Task: estimate the r2SCAN result for AuCs3Si4 (Pmmn).
Answer: volume of the unit cell (16 atoms) 567.4 Å³

Task: estimate the HSE06 result for cubic RuCaO3 (Pm-3m).
Answer: unit cell volume (Z = 1) 57.98 Å³ and volume per atom 11.60 Å³

Q: What does HSE06 give for AlAsO3 (R-3)?
A: The unit cell volume (hexagonal axes) is 435.0 Å³ and the number of atoms in the cell is 30.

Q: What does AM05 give for GaZnMg4 (I422)?
A: The unit cell volume is 238.0 Å³, the number of formula units Z is 2 and the volume per atom is 19.83 Å³.

Q: What does PBEsol give for Zr3HfO8 (I-42m)?
A: The unit cell volume is 264.9 Å³ and the number of formula units Z is 2.

Q: What does HSEsol give for RbHgP (P63/mmc)?
A: The unit-cell volume is 173.8 Å³ and the number of atoms in the cell is 6.

Task: estimate the r2SCAN result for LiMgPdIn (F-43m).
Answer: unit cell volume (16 atoms) 270.7 Å³

Q: What does HSE06 give for TiC (Cmmm)?
A: The volume of the unit cell is 42.06 Å³ and the number of atoms in the cell is 4.

Task: estimate the r2SCAN result for NbWC (R3m).
Answer: cell volume (hexagonal axes, 9 atoms) 119.0 Å³

Task: estimate the revTPSS result for CaC2 (I4/mmm).
Answer: unit cell volume 95.46 Å³ and number of atoms in the cell 6

Q: What does r2SCAN give for MgLaCa2 (P4mm)?
A: The conventional cell volume is 148.8 Å³ and the number of formula units Z is 1.

Q: What does PBE give for CsCaPS4 (P21)?
A: The unit-cell volume is 402.5 Å³ and the number of formula units Z is 2.

Task: estimate the PBEsol result for Bi4PO4I (C2/m).
Answer: unit cell volume 385.7 Å³ and number of atoms in the cell 20

Task: estimate the r2SCAN result for VCaNaO4 (Cmcm).
Answer: unit-cell volume 387.5 Å³, number of formula units Z 4 and volume per atom 13.84 Å³

Task: estimate the r2SCAN result for Mo2TaN (P4/nmm).
Answer: cell volume V (8 atoms) 105.3 Å³

Q: What does LDA give for Mo3WC4 (P6_3/mmc)?
A: The conventional cell volume is 162.9 Å³ and the number of formula units Z is 2.

Q: What does PBE give for Bi3Pb (Cm)?
A: The unit-cell volume (8 atoms) is 285.9 Å³.

Task: estimate the EAM (force field) result for Al6WTi (P4/mmm) (remark: doubtful: it relaxed to a cell whose proportions differ from the given one's by over 8%).
Answer: volume of the unit cell (8 atoms) 134.7 Å³

Task: estimate the optB88-vdW result for ZrWSe2Te2 (P3m1).
Answer: unit cell volume (Z = 1) 158.3 Å³

Task: estimate the r2SCAN result for Ga2CuIr (Cmme).
Answer: conventional cell volume (Z = 4) 217.1 Å³

Task: estimate the r²SCAN+U result for V2ThO7 (P6_3/mmc).
Answer: conventional cell volume 459.8 Å³ and number of atoms in the cell 20

Q: What does r2SCAN give for Al4Li2O7 (C2/m)?
A: The cell volume (26 atoms) is 213.5 Å³ and the volume per atom is 8.210 Å³.

Q: What does r2SCAN give for WTiMgBa3O9 (P6_3mc)?
A: The conventional cell volume (30 atoms) is 413.4 Å³.

Q: What does r2SCAN give for AlMo4V5 (P4/mmm)?
A: The unit cell volume (10 atoms) is 143.7 Å³ and the volume per atom is 14.37 Å³.